First-principles data

Within PET-OMat, harmonic, on a structure that the potential relaxed and DFT didn't, YVCo3 in Pmmn, #59 is found to have an edge ratio ν_high/ν_low of the lowest-lying vibrational band gap predicted by an ML potential (1 for a gapless spectrum) of 1, a zero-point vibrational energy (ZPVE) from a machine-learning interatomic potential of 31.6 meV atom⁻¹ and a vibrational contribution to the entropy at T = 298 K (ML potential) of 162.5 J/(mol K). Mn4Ni15Ga in P4/mmm was studied in r2SCAN, where its energy above the convex hull equals 1 meV atom⁻¹, its cohesion energy equals 4.49 eV atom⁻¹, its N(EF) equals 0.46 per eV per atom, its bare Sommerfeld coefficient equals 21.6 mJ/(mol K²) and its volumetric mass density equals 8.71 g/cm³. Within r2SCAN, MgGa3 in Pmm2, #25 is found to have an energy above the convex hull of 133 meV atom⁻¹, a cohesion energy of 2.54 eV atom⁻¹, a N(EF) of 0.38 per eV per atom, a bare Sommerfeld coefficient of 3.60 mJ/(mol K²) and a volumetric mass density of 5.30 g/cm³. The (100) surface plane of TaNiP in Pnma, #62 (6.0 Å film) was studied in PBEsol+DMFT, where its Sommerfeld coefficient equals 5.400 mJ/(mol K²).